Computed values

crystal  space group  theory  bulk modulus under hydrostatic pressure [GPa]
Cu2GaBS4  I-4  r2SCAN+rVV10, under hydrostatic pressure  105
half-Heusler LiCdAs  -  r2SCAN, under hydrostatic pressure  52.5